At the r2SCAN level, MgRuIn [Amm2] shows a unit-cell volume (Z = 4) of 204.3 Å³.